Calculated properties

crystal & space group & theory & formation energy [eV/atom] \\
\hline
NaNbN2 & P2_1/c & DFT-r2SCAN & -1.0 \\